Simulation summary

Formula	Theory	Specific interfacial energy [J m-2]
film of YGe on AlGaN2 (10-10)	r2SCAN	0.93